With r2SCAN+U, we obtain for ZnCoP$_2$O$_7$ (space group #14) a per-atom electron population of the occupied O(2p) states of 5.1 and an oxygen 2p band centre (filled states only, valence band top at zero) of -3.73 eV. With r2SCAN, we obtain for Ni$_2$ZnGa (space group #123) a per-atom electron population of the occupied Ga(4p) states of 2.8 and a band center ε_4p − E$_F$ of occupied Ga states of -4.53 eV.